According to PET-MAD-S 1.6 (machine-learned potential), monoclinic Cu2CdSnS2Se2 (Pc, monoclinic) has an E_f of -0.50 eV atom⁻¹.
According to DFT-r2SCAN, ThAg2Cd (Fm-3m) has a net magnetization of 0.00 μB/atom.
At the rVV10 level, orthorhombic ZrTiN (Pmmn, orthorhombic) shows an electronic DOS in a window of about ±0.4 eV centered on the Fermi energy of 0.713 states/eV per atom.
At the DFT-r2SCAN level, orthorhombic TaMn2B4 (011) (Immm, orthorhombic) (Mn-terminated, with B beneath) shows a work function Φ of 4.06 eV.
According to HSE06+D3(BJ), monoclinic HfSnPt2Se8 (P2/m, monoclinic) has an E_f of -0.68 eV atom⁻¹.
At the DFT-HSE06 level, KCdScCl6 (P-31c) shows a calculated E_g of 5.28 eV.
According to r2SCAN+rVV10, trigonal RbCdRhCl6 (P312, trigonal) has an electron DOS mass m_de of 13 mₑ, a conduction-band effective DOS at 300 K of 1.1e+21 cm^-3, an energy separation between the two lowest conduction bands of 0.01 eV, a m_h of 7.9 mₑ, a m_dh* of 13 mₑ and a VB effective density of states at 300 K of 1.2e+21 cm^-3.
At the DFT-r2SCAN level, LiTmSn (P63mc) shows a number of electrons in occupied 5d states per Tm atom of 2.0, a DOS-weighted average of E − E_F over occupied Tm 5d states of -1.97 eV, a number of electrons in occupied 5s states per Sn atom of 1.4, a DOS-weighted average of E − E_F over occupied Sn 5s states of -7.39 eV, a number of electrons in occupied 5p states per Sn atom of 3.5 and a DOS-weighted average of E − E_F over occupied Sn 5p states of -1.94 eV.
At the DFT-HSE06 level, rhombohedral CoMn2VO6 (R3, rhombohedral) (remark: doubtful) shows a maximum site-projected spin moment of 4.270 μ_B.
At the DFT-r2SCAN level, tetragonal Mg6RhPt (I4/mmm, tetragonal) shows a single-crystal elastic constant C11 of 121 GPa, a single-crystal elastic constant C12 of 39.1 GPa, a single-crystal elastic constant C13 of 50.0 GPa, a single-crystal elastic constant C33 of 54.0 GPa, a single-crystal elastic constant C44 of 54.9 GPa and a single-crystal elastic constant C66 of 45.6 GPa.
At the r2SCAN+rVV10 level, RaDyAgS3 (C2/m) (remark: 4f levels left out) shows a calculated smallest direct gap of 1.39 eV, a calculated E_g (with SOC) of 1.32 eV and a calculated direct band gap with SOC of 1.37 eV.
At the r2SCAN+rVV10 with HSE06 band edges level, cubic NdB6(111)/trigonal AlAsO4(0001) (remark: this method failed a lab check: a barrier's change between two metals on one substrate; 4f levels left out) shows an n-SBH of 0.64 eV and a p-SBH of 5.59 eV.
According to DFT-HSE06, trigonal RbPbTbCl6 (P-31c, trigonal) (remark: 4f levels left out) has a calculated E_g of 5.61 eV.
At the r2SCAN+rVV10 level, trigonal ordered W0.75Mo0.25TeSe (P3m1, trigonal) shows a bulk modulus B_0 of 46 GPa.
According to DFT-r2SCAN, tetragonal ordered Hf0.8Ti0.2Zn (P4/mmm, tetragonal) has a single-crystal elastic constant C11 of 156 GPa, a single-crystal elastic constant C12 of 107 GPa, a single-crystal elastic constant C13 of 106 GPa, a single-crystal elastic constant C33 of 158 GPa, a single-crystal elastic constant C44 of 90.6 GPa and a single-crystal elastic constant C66 of 94.0 GPa.
According to HSE06+SOC, electrons in Ag2B2Se3S (C2) has a (S²σ/τ)_max at T = 300 K subject to abs(S) ≥ 100 μV/K of 2.3 ×10¹⁰ W/(m K² s) and a (S²σ/τ)_max at T = 600 K subject to abs(S) ≥ 100 μV/K of 6.7 ×10¹⁰ W/(m K² s).